Computed values

SnSi2O5 (I41/amd) was studied in r2SCAN+rVV10, where its ρ_calc equals 4.22 g cm⁻³, its energy above the convex hull of competing phases equals 311 meV/atom and its atomisation energy per atom equals 5.76 eV per atom.

Within DFT-r2SCAN, half-Heusler MgCuSb (F-43m, no. 216) is found to have a ρ_calc of 5.88 g cm⁻³, an energy above the convex hull of competing phases of -50 meV/atom, an atomisation energy per atom of 3.05 eV per atom and a density of states at the Fermi energy of 0.11 per eV per atom.

Zr15WN16 (P-6m2, no. 187) was studied in DFT-r2SCAN, where its ρ_calc equals 7.73 g cm⁻³, its atomisation energy per atom equals 7.13 eV per atom and its density of states at the Fermi energy equals 0.31 per eV per atom.

Within r2SCAN+rVV10, non-crystalline (Al2O3)0.385(TiO2)0.385(Ta2O5)0.154(HfO2)0.077 (remark: a learned potential made the glass) is found to have a volumetric mass density of 5.036 g cm⁻³, an elastic modulus of 132 GPa, a mean number of nearest neighbours around a cation of 5.21, a mean bond length ⟨d⟩ of 1.908 angstrom and an energy of formation of -3.22 eV per atom.

CsGaTe2 (I-42d) was studied in DFT-r2SCAN, where its ρ_calc equals 4.74 g cm⁻³, its energy above the convex hull of competing phases equals 61 meV/atom and its atomisation energy per atom equals 2.86 eV per atom.

Within r2SCAN+rVV10, non-crystalline Hf0.72Sr0.28O1.067N0.436 (remark: a learned potential made the glass) is found to have a density d of 8.04 g cm⁻³.

SrAgCuSiTe4 (P31) was studied in DFT-r2SCAN, where its ρ_calc equals 5.35 g cm⁻³, its energy above the convex hull of competing phases equals 43 meV/atom and its atomisation energy per atom equals 3.35 eV per atom.

Sn7GeO16 (Immm) was studied in DFT-r2SCAN, where its ρ_calc equals 6.84 g cm⁻³, its energy above the convex hull of competing phases equals 20 meV/atom and its atomisation energy per atom equals 4.85 eV per atom.

Ge2MoN4 (P63/mmc, no. 194) was studied in DFT-r2SCAN, where its ρ_calc equals 6.15 g cm⁻³ and its atomisation energy per atom equals 5.00 eV per atom.

Within DFT-r2SCAN, Sr2GaIrO6 (C2/m, no. 12) is found to have a ρ_calc of 7.43 g cm⁻³.

AuSn4 (I41/a, no. 88) was studied in DFT-r2SCAN, where its ρ_calc equals 8.519 g cm⁻³, its average nearest-neighbor distance equals 2.911 angstrom, its unit-cell parameter a equals 6.347 angstrom, its lattice parameter c equals 13.00 angstrom and its shortest interatomic distance involving Au equals 2.911 angstrom. Experimentally, AuSn4 (η, PtSn4 type, Aea2) has a density of 9.2 g/cm³.

Ga2ZrO3 (P21/c, no. 14) was studied in DFT-r2SCAN, where its ρ_calc equals 5.50 g cm⁻³, its energy above the convex hull of competing phases equals 61 meV/atom, its atomisation energy per atom equals 5.71 eV per atom and its density of states at the Fermi energy equals 0.07 per eV per atom.